According to r2SCAN+rVV10, rhombohedral lead zirconium oxide (PbZrO3) (R-3, #148) (temp. 600 K) has a size of cubic forces relative to harmonic forces in per cent for classical thermal motion of 23, a percent 4-phonon contribution to τ⁻¹ of heat-carrying phonons of 10 and a percentage of κ_lat carried by phonon coherences of 16. At the r2SCAN+rVV10 level, defect chalcopyrite cadmium aluminum selenide (temp. 600 K) shows a size of cubic forces relative to harmonic forces in per cent for classical thermal motion of 25, a percent 4-phonon contribution to τ⁻¹ of heat-carrying phonons of 16 and a percentage of κ_lat carried by phonon coherences of 5. According to r2SCAN+rVV10, rhombohedral ordered Zr0.75Ti0.25S2 (R-3m, #166) (temp. 300 K) has a size of cubic forces relative to harmonic forces in per cent for classical thermal motion of 18, a percent 4-phonon contribution to τ⁻¹ of heat-carrying phonons of 15 and a percentage of κ_lat carried by phonon coherences of 5. According to DFT (r2SCAN), monoclinic tellurium(IV) oxide (TeO2) (C2, #5) (temp. 300 K) has a size of cubic forces relative to harmonic forces in per cent for classical thermal motion of 15, a percent 4-phonon contribution to τ⁻¹ of heat-carrying phonons of 18 and a percentage of κ_lat carried by phonon coherences of 21.